DFT results

Si3U (Pm-3m) by DFT (r2SCAN) -> volume of the unit cell 64.34 Å³, number of formula units Z 1
CGe2Si2Ta (P3m1) by DFT (PBEsol) -> volume of the unit cell (Z = 1) 92.31 Å³
NaSrBr2Cl (Cmcm) by r²SCAN+rVV10 -> volume of the unit cell (20 atoms) 552.6 Å³
BaMgS6Zr2 (P-31m) by r²SCAN+rVV10 -> volume of the unit cell 265.1 Å³, number of formula units Z 1
K2Mg3S4 (P2/c) by r²SCAN+rVV10 -> volume of the unit cell 445.0 Å³, number of formula units Z 2
AlCY3 (Pm-3m) by DFT (LDA) -> volume of the unit cell (5 atoms) 110.2 Å³, volume per atom 22.04 Å³
BaIn3 (Pm-3m) by DFT (r2SCAN) -> volume of the unit cell (Z = 1) 124.6 Å³, volume per atom 31.16 Å³
CN2O2Y6 (C2/m) by DFT (r2SCAN) -> volume of the unit cell (Z = 2) 358.2 Å³
AlW (I41/amd) by DFT (PBEsol) -> volume of the unit cell 242.2 Å³, number of formula units Z 8
gamma-Mg2O4Si by r²SCAN+D4 -> volume of the unit cell 520.2 Å³, number of formula units Z 8, volume per atom 9.290 Å³
BrCsSe4Si12Te8Zr12 (Cmmm) by r²SCAN+rVV10 -> volume of the unit cell (Z = 2) 1696 Å³
α-Bi2Mo3O12 by DFT (r2SCAN) -> volume of the unit cell 960.2 Å³, number of formula units Z 4
HfN2Nb (C2/m) by DFT (PBEsol) -> volume of the unit cell 268.9 Å³, number of formula units Z 6, volume per atom 11.20 Å³
Hf4S2Se5Te (P3m1) by rev-vdW-DF2 -> volume of the unit cell (12 atoms) 295.7 Å³
Co2IrNi3Ga2 (P-4m2) by DFT (PBEsol) -> volume of the unit cell 92.77 Å³, number of atoms in the cell 8, volume per atom 11.60 Å³
CdMgO2 (R3m) by rVV10 -> volume of the unit cell (hexagonal axes) 174.2 Å³, number of formula units Z 3
L10 CdPd by DFT (PBEsol) -> volume of the unit cell (2 atoms) 32.94 Å³
CdGe2Mg3N8Si2 (P1) by DFT (r2SCAN) -> volume of the unit cell 184.2 Å³, number of formula units Z 1, volume per atom 11.51 Å³
cubic BaTiO3 (Pm-3m) by revTPSS -> volume of the unit cell 64.79 Å³, number of formula units Z 1
SSn2Te2 (C2/m) by DFT (LDA) -> volume of the unit cell 272.4 Å³, number of atoms in the cell 10
PbSi5 (P3m1) by DFT (PBE) -> volume of the unit cell 140.1 Å³, number of atoms in the cell 6, volume per atom 23.35 Å³
CuInSe3Sr (P21/m) by MACE-MPA-0 (machine-learned potential) -> volume of the unit cell (12 atoms) 302.3 Å³
InGa3O6 (R3) by MACE-MPA-0 (machine-learned potential) -> volume of the unit cell (hexagonal axes) 322.0 Å³, number of atoms in the cell 30, volume per atom 10.73 Å³
Nb2O12Sr2ThW (C2/c) by DFT (r2SCAN) -> volume of the unit cell (Z = 4) 1007 Å³